rhombohedral V8W5 (R-3m, no. 166), neutral vacancy on the vanadium sublattice (14-fold site), V-rich case, periodic cell with 52 atoms by PET-OMat-S (machine-learned potential) → formation energy E_f 2.38 eV
trigonal Bi2Mg4O9(0001) surface (P-3c1, no. 165), outermost layer Mg, subsurface 3 O by r2SCAN → vertical relaxation of surface magnesium (negative towards the centre of the slab) -0.58 angstrom
orthorhombic RhInGa (Pnma, no. 62) by r2SCAN → mean Bader atomic volume of rhodium 19.3 Å^3, mean Bader atomic volume of indium 17.3 Å^3, mean Bader atomic volume of gallium 14.0 Å^3
tetragonal Rh4Ga3Si (I4/mmm, no. 139) by r2SCAN → unscreened plasma frequency 5.84 eV, rms Fermi velocity ⟨v_F²⟩^(1/2) 7.75 ×10⁵ m/s, electrical resistivity times electron MFP 12.0 ×10⁻¹⁶ Ω m², minimum plasma frequency 5.04 eV, Drude plasma energy (maximum over directions) 7.18 eV, best-axis ρλ 7.91 ×10⁻¹⁶ Ω m²
Sr2GaSbS5 (Pnma) by DD-r2SCANH with spin-orbit coupling → Eg^dir − Eg (DD-r2SCANH) 0.01 eV
HoFe2Si2 (I4/mmm) by r2SCAN → Ho-5d N(EF) per eV per Ho atom 0.33, Fe-3d N(EF) per eV per Fe atom 0.32, Si-3p N(EF) per eV per Si atom 0.14
rhombohedral ThPuBr6 (R-3, no. 148) by r2SCAN+rVV10 → mn* parallel to the (001) plane 16 m_e, conduction-band effective mass along c 15 m_e
tetragonal tungsten bronze Ba3ZrNb4O15 by r2SCAN → energy separation ΔE to the next valence band 0.00 eV
monoclinic LiSmO2 (P2_1/c, no. 14) by r2SCAN → √⟨u²⟩ per Cartesian component for Li at 0 K 0.084 angstrom, √⟨u²⟩ per Cartesian component for Sm at 0 K 0.030 angstrom, √⟨u²⟩ per Cartesian component for O at 0 K 0.056 angstrom
rhombohedral MgZnS2 (R3m, no. 160) by r2SCAN → valence-band hole effective mass within the ab plane 0.75 m_e, mh* along c 3.0 m_e
trigonal PdAuNiSn2 (P3m1, no. 156) by r2SCAN+rVV10 → mean density of states in a window of roughly ±0.2 eV centred on EF 0.369 states/eV per atom
monoclinic In4NSbPAs (Cm, no. 8), +1.5% [010] uniaxial strain by SOGGA → average volume per atom 24.8 Å³/atom
Ti2Ni4Ga3 (C2/m) by r2SCAN → Ti-3d N(EF) per eV per Ti atom 0.97, Ni-3d N(EF) per eV per Ni atom 0.59, Ga-4s N(EF) per eV per Ga atom 0.019, Ga-4p N(EF) per eV per Ga atom 0.24
orthorhombic MgMnO(AsO4) (P2_12_12_1, no. 19) by r2SCAN+U → K0 62 GPa
orthorhombic YMn2AlC (Cmcm, no. 63) by r2SCAN → unscreened plasma frequency 1.99 eV, rms Fermi velocity ⟨v_F²⟩^(1/2) 2.71 ×10⁵ m/s, electrical resistivity times electron MFP 36.4 ×10⁻¹⁶ Ω m², minimum plasma frequency 1.39 eV, Drude plasma energy (maximum over directions) 2.40 eV, best-axis ρλ 24.9 ×10⁻¹⁶ Ω m²
tetragonal PtNi2Cu3Al6 (P4mm, no. 99) by r2SCAN → lattice parameter a 2.927 angstrom, c 17.86 angstrom
tetragonal MgHgSe2 (P-4m2, no. 115), Hg-on-Mg antisite, in the growth regime where the defect forms most readily by r2SCAN+rVV10 with HSE06 band edges → charge-state +2 formation energy (EF at the VB maximum) 0.12 eV, charge-state 0 formation energy (EF at the VB maximum) 0.06 eV
Sc4AsSb3 (Cmmm) by AM05 → mean density of states in a window of roughly ±0.2 eV centred on EF 0.189 states/eV per atom
monoclinic BaZn2(AsO4)2 (P2_1/c, no. 14), H at an interstitial site by r2SCAN with HSE06 band edges → 0–0 transition energy for hole capture starting from charge state -1 3.36 eV, relaxation energy for hole capture in charge state -1 1.49 eV, average phonon energy for hole capture in charge state -1 42 meV, lower limit on the Huang–Rhys factor for hole capture by a center of charge -1 35.2, classical energy barrier for hole capture by multiphonon emission at charge -1 0.59 eV, free-to-bound emission peak (radiative hole capture, initial q = -1) 1.88 eV
tetragonal Cs2TiI2Cl4 (I4/mmm, no. 139) by HSE06 → calculated E_gap 2.34 eV
orthorhombic SrLaPdAu (Amm2, no. 38) by r2SCAN → color coordinate L* 73, a* coordinate in CIELAB color space -2, CIELAB b* (+ yellow, − blue) 1, C* (CIELAB color) 3
tetragonal Ca3Cu2Zn (P4/mmm, no. 123) by r2SCAN → copper 3d occupation number per atom 9.9, Cu 3d-band center vs. EF (occupied states) -2.78 eV, zinc 3d occupation number per atom 10, Zn 3d-band center vs. EF (occupied states) -7.23 eV
monoclinic SrMgP3O2N5 (P2_1/c, no. 14), 600 K by r2SCAN → median free path of the heat carriers 16 nm, median group velocity of heat-carrying phonons 3.7 km/s, τ_median of heat-conducting phonons 3.8 ps
monoclinic Pd3Bi4 (C2/m, no. 12) by r2SCAN → unscreened Drude plasma frequency ħω_p 4.99 eV, minimum principal-axis bare plasma energy ħω_p,min 4.33 eV, position of the lowest plasmon resonance 12.95 eV, localised surface plasmon Q factor (−ε1/ε2) for 633 nm light 0.53, absorptance averaged over the solar spectrum in the opaque limit 32 %, daylight transmittance of a 10 nm film 20 %
trigonal bismuth(III) fluoride (BiF3) (P321, no. 150), spin-unpolarized by r2SCAN0 → calculated minimum direct band gap 7.97 eV, crystal density 8.73 g/cm3; vs experimental value: BiF3 (phase not stated): density = 8.3 g/cm³
trigonal LiCu2Se2 (P-3m1, no. 164) by r2SCAN → electrical resistivity at 300 K 51.4 μΩ-cm
BaSrBe4P4 (Cmmm) by HSE06 → calculated E_gap 1.14 eV
Hf4W2Al3C3 (C2/c) by r2SCAN → hafnium 5d occupation number per atom 3.0, Hf 5d-band center vs. EF (occupied states) -3.27 eV, tungsten 5d occupation number per atom 4.8, W 5d-band center vs. EF (occupied states) -3.39 eV, aluminum 3p occupation number per atom 2.2, Al 3p-band center vs. EF (occupied states) -3.19 eV
rhombohedral Ca2Ti7O16 (R-3, no. 148), free holes by r2SCAN + spin-orbit coupling → thermopower at 300 K for a doping level of 1e+18 cm⁻³ 670 μV/K, thermopower at 300 K for a doping level of 1e+19 cm⁻³ 471 μV/K, thermopower at 300 K for a doping level of 1e+20 cm⁻³ 276 μV/K, thermopower at 300 K for a doping level of 1e+21 cm⁻³ 109 μV/K
tetragonal WRu4Al3 (I4/mmm, no. 139), Mössbauer hyperfine parameters of 99Ru by r2SCAN → isomeric shift of ruthenium referred to Ru metal -0.31 mm/s, nuclear quadrupole coupling constant of ruthenium 0.15 mm/s, principal component of the electric field gradient at the ruthenium site 1.99 ×10²¹ V/m², ηQ(Ru) 0.77
rhombohedral MgCd4Se5 (R3m, no. 160), free holes by r2SCAN + spin-orbit coupling → thermopower at 900 K for a doping level of 1e+18 cm⁻³ 656 μV/K, thermopower at 900 K for a doping level of 1e+19 cm⁻³ 461 μV/K, thermopower at 900 K for a doping level of 1e+20 cm⁻³ 274 μV/K, thermopower at 900 K for a doping level of 1e+21 cm⁻³ 130 μV/K
tetragonal Ag3SiTe4(100) surface (I-42m, no. 121), 12.3-Å-thick slab by HSE06 → surface electron affinity (EA) 4.44 eV